Simulation summary

| compound | space group | system | functional | result |
|---|---|---|---|---|
| Au6PdMg5 | Immm | - | r²SCAN | ħω_p (intraband, unscreened) 6.92 eV; lowest bare plasma energy over all polarisations 6.52 eV; LSPR quality factor −ε′/ε″ (λ = 633 nm) 1.1; absorptance averaged over the solar spectrum in the opaque limit 20 %; daylight transmittance of a 10 nm film 26 %; hyperbolic spectral bandwidth Δ(ħω) 0.00 eV |
| K6Na3GaSb4 | P63/mmc | Na on Ga's site, in the growth that favours it most | r2SCAN+rVV10 with HSE06 band edges | formation energy (charge +2, Fermi level at VBM) 1.38 eV; formation energy (charge +1, Fermi level at VBM) 1.32 eV; formation energy (charge 0, Fermi level at VBM) 1.51 eV; formation energy (charge -1, Fermi level at VBM) 2.01 eV; formation energy (charge -2, Fermi level at VBM) 3.32 eV |
| GaSb0.889P0.111 | F-43m | random-alloy phase | HSE06 | band gap from the valence band maximum to the conduction band edge at L 1.09 eV; energy of the lowest conduction band near the k-point (0.35, 0.35, 0.35) above the valence-band top 1.26 eV; energy of the lowest conduction band near the k-point (0.85, 0, 0) above the valence-band top 1.39 eV |
| Mo2WBe3N6 | Cm | - | AFQMC on cohesion (against r2SCAN) | AFQMC correction to E_coh 0.17 eV/atom |